DFT results

* K4ZnP2 (space group R-3m): r2SCAN+SOC (remark: The undoped crystal's own electrons and holes change the coefficient by 10 μV/K or more up to 10¹⁸ per cm³ at 900 K, and the second set's often at heavier doping and lower temperature too. Those values hang on the gap, and on giving electrons and holes the same relaxation time. r2SCAN usually makes a gap too narrow. HSE06 gives these bands a gap of 1.69 eV) 900 K thermoelectric power (TEP) without doping -691 uV/K
* AgTiVO5 (space group C2/c): r2SCAN+SOC (remark: The undoped crystal's own electrons and holes change the coefficient by 10 μV/K or more up to 10¹⁸ per cm³ at 900 K, and the second set's often at heavier doping and lower temperature too. Those values hang on the gap, and on giving electrons and holes the same relaxation time. r2SCAN usually makes a gap too narrow. HSE06 gives these bands a gap of 2.74 eV; The holes are so heavy that they may hop rather than move in bands, which the calculation assumes) 900 K thermoelectric power (TEP) without doping -720 uV/K